First-principles data

r2SCAN+rVV10 run on triclinic C₁₂H₁₃CdCl₂N₅ (P1̄) finished: m_e* = 4.90 m_e
r2SCAN+U run on monoclinic YCrTiO₆ (Cc) finished: m_e* = 13.00 m_e
DFT-PBEsol run on Cd3Sn3Se5Te (P3m1) finished: m_e* = 0.71 m_e
optB88-vdW run on tetragonal Mg₂HgZnSe₄ (P4̄m2) finished: m_e* = 0.12 m_e
DFT (LDA) run on monoclinic YBi₃O₂S₄ (Cm) finished: m_e* = 0.19 m_e
r2SCAN+rVV10 run on monoclinic NaPb₂BiSe₄ (P2/m) finished: m_e* = 0.13 m_e
r2SCAN+U run on orthorhombic LaTiO₃ finished: m_e* = 1.70 m_e
DFT-PBEsol run on orthorhombic InGaAs₂O₈ (Immm) finished: m_e* = 0.18 m_e